Calculated properties

At the GFN1-xTB (tight binding) level, Ge₁₃C₃ in Cm (remark: doubtful: it relaxed to a cell whose proportions differ from the given one's by over 8%) shows a volume of the unit cell (Z = 2) of 637.6 Å³.
At the DFT-HSE06 level, mercury sulfide (HgS) in I4̄m2 shows a volume of the unit cell of 104.2 Å³ and a number of formula units Z of 2.
At the DFT-r2SCAN level, Ta₂NbMo₉ in Immm shows a conventional cell volume (24 atoms) of 386.8 Å³ and a volume per atom of 16.12 Å³.
According to PET-OMat-S (machine-learned potential), Y2Ta2GeSi in P4mm has a volume of the conventional unit cell of 125.8 Å³ and a number of atoms in the cell of 6.
According to SevenNet-0 (machine-learned potential), Mn₂PtNi₉ in P3̄m1 has a unit cell volume (Z = 1) of 137.4 Å³ and a volume per atom of 11.45 Å³.
According to DFT-PBEsol, Cd₄Au₄InSn₃ in P4̄3m has a volume of the unit cell of 275.4 Å³ and a number of atoms in the cell of 12.
According to DFT-r2SCAN, CuZn₃ in P6₃/mmc has a volume of the unit cell of 105.0 Å³ and a number of atoms in the cell of 8.
According to DFT-r2SCAN, SnGaF₅ in Immm has a unit cell volume of 220.6 Å³, a number of atoms in the cell of 14 and a volume per atom of 15.76 Å³.
At the SG4 level, Pb₂Hg₂SSe₃ in R3m shows a conventional cell volume (hexagonal axes) of 768.8 Å³ and a number of atoms in the cell of 24.
At the DFT-r2SCAN level, RuPd in P4/nmm shows a cell volume (4 atoms) of 56.92 Å³.
According to DFT-r2SCAN, LiAgHgSnS3Te in Cm has a unit cell volume (32 atoms) of 837.2 Å³ and a volume per atom of 26.16 Å³.
According to DFT (LDA), CdCoSe₂ in R3m has a volume of the conventional unit cell (hexagonal axes) of 267.1 Å³, a number of atoms in the cell of 12 and a volume per atom of 22.25 Å³.
According to r2SCAN+rVV10, MgCoSb2 in P3 has a unit-cell volume (Z = 18) of 1611 Å³ and a volume per atom of 22.37 Å³.
According to PET-OMat-S (machine-learned potential), In4Sn4BiSb3 in P-43m has a unit-cell volume (Z = 1) of 408.9 Å³.
At the DFT-PBEsol level, Sn2Sb2Te2Se3 in Cm shows a unit cell volume of 523.3 Å³ and a number of formula units Z of 2.
At the r2SCAN+rVV10 level, Rb₂SeCl₆ in Fm3̄m shows a unit cell volume (Z = 4) of 976.3 Å³ and a volume per atom of 27.12 Å³.
At the DFT (LDA) level, InAl₂As₃ in Imm2 shows a conventional cell volume (Z = 2) of 286.5 Å³.
At the DFT (LDA) level, MgSnGe₂O₄ in Amm2 shows a cell volume (Z = 2) of 238.4 Å³.
According to DFT-r2SCAN, HfNb₃N₄ in C2/m has a unit cell volume (16 atoms) of 178.1 Å³ and a volume per atom of 11.13 Å³.
At the r2SCAN+rVV10 level, CuBiTiS₄ in Imma shows a conventional cell volume of 575.9 Å³ and a number of formula units Z of 4.
At the r2SCAN+rVV10 level, Sr₃Rh₂Pd₂Sb₄ in P3̄m1 shows a unit cell volume of 285.1 Å³ and a number of formula units Z of 1.
At the MACE-MPA-0 (machine-learned potential) level, ZrCoBi in F-43m shows a unit cell volume (Z = 4) of 239.6 Å³.
According to DFT-HSE06, Ge2Mg2S3Te in Cm has a volume of the unit cell of 345.5 Å³, a number of formula units Z of 2 and a volume per atom of 21.59 Å³.
According to PET-OMAD-S (machine-learned potential), RbKCd₂As₂ in P3̄m1 has a unit cell volume (6 atoms) of 183.0 Å³.